Within MACE-MPA-0 (machine-learned potential), In₆GaBN₈ in P-42m, tetragonal is found to have a volume of the conventional unit cell (16 atoms) of 219.1 Å³.
Sr₄CaCdPNBi₂ in P4mm, tetragonal was studied in HSE06, where its unit-cell volume equals 304.1 Å³ and its number of formula units Z equals 1.
Within PET-OMAD-S (machine-learned potential), NiAg3 in Pm-3m is found to have a unit-cell volume of 60.14 Å³ and a number of formula units Z of 1.
TiRuW₂N₄ (titanium ruthenium tungsten nitride) in Amm2, orthorhombic was studied in r2SCAN+SOC, where its cell volume equals 161.5 Å³ and its number of formula units Z equals 2.
intermetallic TiWRh₄ in F-43m, cubic was studied in PET-OMat-S (machine-learned potential), where its cell volume V equals 365.7 Å³ and its number of atoms in the cell equals 24.
Within rev-vdW-DF2, GeO in P4/nmm, tetragonal is found to have a conventional cell volume (Z = 2) of 57.09 Å³.
NiB (nickel boride) in Cmcm, orthorhombic was studied in revPBE+D3, where its cell volume equals 62.00 Å³, its number of formula units Z equals 4 and its volume per atom equals 7.750 Å³.
La₂RhPdB₂N₂ in P-4m2, tetragonal was studied in r2SCAN, where its conventional cell volume (8 atoms) equals 113.8 Å³.
BaSrLa₄Mg₂O₁₀ in I422, tetragonal was studied in r2SCAN+D3(BJ)-ATM, where its unit-cell volume equals 541.6 Å³, its number of formula units Z equals 2 and its volume per atom equals 15.05 Å³.
Within r2SCAN, ScNi₂P₂ (scandium nickel phosphide) in I4/mmm, tetragonal is found to have a unit-cell volume (10 atoms) of 129.1 Å³.
Within PBEsol, intermetallic Zr₄CoNi in I422, tetragonal is found to have a volume of the conventional unit cell of 211.4 Å³, a number of atoms in the cell of 12 and a volume per atom of 17.62 Å³.
Within PBEsol, Cu₂HgBr₂ClI in P1, triclinic is found to have a cell volume V (Z = 1) of 191.6 Å³.
Zn₂STe in P3m1, trigonal was studied in PET-OMat-S (machine-learned potential), where its unit cell volume equals 99.24 Å³, its number of formula units Z equals 1 and its volume per atom equals 24.81 Å³.
Cu₂SiTe₂Se in Cmc2₁, orthorhombic was studied in r2SCAN, where its volume of the unit cell equals 578.9 Å³ and its number of formula units Z equals 4.
Ga₂Sb₄N₃P₃ in P3m1, trigonal was studied in vdW-DF, where its unit cell volume (Z = 1) equals 280.8 Å³.
Within r2SCAN, intermetallic WTaNbAl₉ in Fmm2, orthorhombic is found to have a unit cell volume (48 atoms) of 739.1 Å³ and a volume per atom of 15.40 Å³.
Ga₂Te₅ (gallium telluride) in C2/m, monoclinic was studied in BEEF-vdW, where its conventional cell volume (Z = 2) equals 490.6 Å³.
Within PBE, intermetallic Zr₂NbMn₈Al in P3m1, trigonal is found to have a unit cell volume of 161.2 Å³ and a number of atoms in the cell of 12.
Within r2SCAN, intermetallic Ti₃Cu₄ in I4/mmm, tetragonal is found to have a cell volume V (Z = 2) of 191.8 Å³.
RuSi in P-6m2 was studied in LDA, where its cell volume equals 25.71 Å³ and its number of formula units Z equals 1.
Within PBEsol, intermetallic Ti₂PtCo in P4/mmm, tetragonal is found to have a unit cell volume of 56.18 Å³, a number of atoms in the cell of 4 and a volume per atom of 14.04 Å³.
Zr₂TiHfN₄ (zirconium titanium hafnium nitride) in P3m1, trigonal was studied in r2SCAN+SOC, where its cell volume V (8 atoms) equals 90.61 Å³.
Within PET-OMat-S (machine-learned potential), Hf3Ag3Sn2 in P4mm is found to have a volume of the unit cell of 163.8 Å³, a number of atoms in the cell of 8 and a volume per atom of 20.48 Å³.
Within PBEsol, CaCu₂O₃ (calcium copper oxide) in Pmmn, orthorhombic is found to have a unit cell volume of 141.2 Å³ and a number of formula units Z of 2.
Within r2SCAN, LaYH₄ (lanthanum yttrium hydride) in P4/nmm, tetragonal is found to have a volume of the conventional unit cell (Z = 2) of 160.3 Å³ and a volume per atom of 13.36 Å³.
Within PET-OMAD-S (machine-learned potential), InGaAsSb in R3m, rhombohedral is found to have a unit cell volume (hexagonal axes, 12 atoms) of 343.0 Å³ and a volume per atom of 28.58 Å³.
Within revPBE, intermetallic TiTaCu₂ in Fm-3m, cubic is found to have a cell volume (Z = 4) of 242.2 Å³.
Within PBE, CsRbBr₈ (cesium rubidium bromide) in Pc, monoclinic is found to have a volume of the unit cell of 826.2 Å³, a number of atoms in the cell of 20 and a volume per atom of 41.31 Å³.
Within PBEsol, Mg₃GaN (magnesium gallium nitride) in Pm-3m, cubic is found to have a unit cell volume (Z = 1) of 77.34 Å³.
intermetallic SrPtGa₆ in P4/mmm, tetragonal was studied in MS-PBEl, where its cell volume V (Z = 1) equals 157.2 Å³ and its volume per atom equals 19.64 Å³.
intermetallic AgIn in P4/mmm, tetragonal was studied in PBE+D3(BJ), where its unit-cell volume equals 40.20 Å³ and its number of formula units Z equals 1.
Cu₂AlGaTe₄ (copper aluminum gallium telluride) in I-4, tetragonal was studied in PET-OMAD-S (machine-learned potential), where its cell volume equals 431.4 Å³ and its number of formula units Z equals 2.